Calculated properties

We ran r2SCAN+rVV10 on C24H38Si2 (P-1) and found that its single-crystal elastic constant C44 is 6.5 GPa, its single-crystal elastic constant C55 is 7.6 GPa, its single-crystal elastic constant C66 is 6.1 GPa, its single-crystal elastic constant C14 is -0.5 GPa, its single-crystal elastic constant C15 is 0.8 GPa and its single-crystal elastic constant C16 is -0.2 GPa. We ran r2SCAN meta-GGA on In3P2Sb (Cm) and found that its maximum zone-centre vibrational frequency of the computational cell is 320.7 1/cm. When potassium sodium yttrium chloride (K$_{2}$NaYCl$_{6}$) (P2$_{1}$/c) is calculated with r2SCAN+rVV10 shifted to the HSE06 gap, the optical absorption edge at 1 μm⁻¹ (direct transitions only) is 6.89 eV, the theoretical onset energy in excess of the band gap E$_{g}$ is 0.03 eV, the optical absorption edge at 10 μm⁻¹ (direct transitions only) is 6.97 eV, the linear absorption coefficient (direct transitions, 589 nm) is 0.00 per μm and the η$_{max}$ of an ideal 0.5 μm thick solar cell (direct transitions only) is 0.0 %. When intermetallic Ti$_{2}$Co$_{2}$Pd(100) surface (P4/mbm) (13.5-Å-thick slab) is calculated with r2SCAN+rVV10, the mean density of states in a window of roughly ±0.2 eV centred on E$_{F}$ is 0.919 states/eV per atom. We ran r2SCAN meta-GGA on InGeSbO$_{6}$ (P4$_{2}$nm) (remark: signs depend on the cell's orientation) and found that its r$_{33}$ is 0.22 pm/V, its r$_{13}$ is -0.20 pm/V and its r$_{51}$ is -0.15 pm/V. When intermetallic Ti$_{2}$WSn (P4/mmm) is calculated with r2SCAN meta-GGA, the R(450 nm) is 49 %, the R(550 nm) is 53 %, the R(633 nm) is 56 % and the R(650 nm) is 57 %. When O on Cl's site in AlICl6 (P21) (site 2a at 0.19 0.81 0.95) is calculated with HSE06 hybrid DFT, the transition level ε(+/0) measured from the VBM is 0.78 eV, the transition level ε(+/0) measured down from the CBM is 2.64 eV, the transition level ε(0/−) measured from the VBM is 1.61 eV and the transition level ε(0/−) measured down from the CBM is 1.81 eV. We ran r2SCAN meta-GGA on hafnium selenide (HfSe) (I4$_{1}$md) and found that its crystallographic density D$_{x}$ is 11.04 g/cc, its mean NN distance is 2.710 Å, its a-axis lattice constant is 3.550 Å, its cell length c is 12.29 Å and its mean distance d$_{avg}$ of the 6 nearest atoms from the Se site is 2.711 Å. When ZrV2B4 (Immm) is calculated with r2SCAN meta-GGA, the ε$_{2}$^inter(0.5 eV) is 66, the ε$_{2}$^inter(0.75 eV) is 49, the ε$_{2}$^inter(1 eV) is 40, the ε$_{2}$^inter(1.25 eV) is 32, the ε$_{2}$^inter(1.5 eV) is 31 and the ε$_{2}$^inter(2 eV) is 21. We ran r2SCAN shifted to the HSE06 gap on strontium gadolinium bismuth oxide (Sr$_{4}$GdBiO$_{8}$) (P2/m) and found that its refractive index at 589 nm at 36° to the c axis is 1.73, its n (E ∥ b, λ = 589 nm) is 2.08 and its refractive index n at 37° from [100] (λ = 589 nm) is 2.08. When sodium chromium chloride (Na$_{6}$CrCl$_{8}$) (I4/mmm) is calculated with r2SCAN+U, the energy above the convex hull is 2 meV atom⁻¹ and the crystallographic density D$_{x}$ is 2.27 g/cc. We ran r2SCAN+rVV10 on Ni(111) on PdCoO$_{2}$(01$\bar{1}$2) (delafossite type) and found that its interface separation energy is 2.56 J m-2, its interfacial work of adhesion (bounded above by 2γ of the metal) is 2.56 J m-2, its Young–Dupré contact angle is 88 ° and its separation between the metal and substrate slabs is 1.72 Å.